Calculated properties

Compound & Space group & Theory & Remark & net magnetic moment μ [μB/atom] \\
\hline
Ba2Ru3O8 & No. 12 & r2SCAN meta-GGA & - & 0.00 \\
Mn4H7 & No. 11 & r²SCAN+rVV10 & - & 0.00 \\
Y2Fe2C & No. 166 & r2SCAN meta-GGA & - & 0.00 \\
MoNi2Cu & No. 225 & r2SCAN meta-GGA & - & 0.00 \\
Hf4Fe2Bi5 & No. 10 & r²SCAN+rVV10 & - & 0.00 \\
CsBiO2 & No. 15 & r2SCAN meta-GGA & - & 0.00 \\
Co6Ir & No. 12 & r2SCAN meta-GGA & - & 1.74 \\
Hf3CO & No. 160 & r2SCAN meta-GGA & - & 0.00 \\
Y3FeIn5 & No. 189 & HSE06 hybrid DFT & not the ground state & 0.35 \\
Ca2GdIr & No. 63 & r2SCAN meta-GGA & - & 1.85 \\
Tl2Ag2PuSe4 & No. 12 & r²SCAN+rVV10 & - & 0.00 \\
YAsO3 & No. 14 & r2SCAN meta-GGA & - & 0.00 \\
C14H14N8NiO2 & P21/c & r²SCAN+rVV10 & - & 0.05 \\
CrNbO4 & I41md & r²SCAN+U & - & 0.00 \\
La4Bi2Te & No. 139 & r²SCAN+rVV10 & the magnetic order is undecided & 0.04 \\
CaNiH4 & No. 63 & r2SCAN meta-GGA & - & 0.00 \\
Sc3S2 & R-3m & r2SCAN meta-GGA & - & 0.17 \\
ZrTiO3 & No. 19 & r²SCAN+U & - & 0.10 \\
RhIrS3 & No. 14 & r²SCAN+rVV10 & - & 0.00 \\
Fe2Ni2Ir & No. 194 & r2SCAN meta-GGA & - & 1.63 \\
Ag3CuF6 & No. 14 & r²SCAN+U & - & 0.00 \\
LaMn2In2B & No. 123 & r²SCAN+SOC & - & 0.92 \\
KEuSiS4 & No. 4 & rVV10 & - & 0.86 \\
KNaMnH6 & No. 216 & DFT-LDA & - & 0.33 \\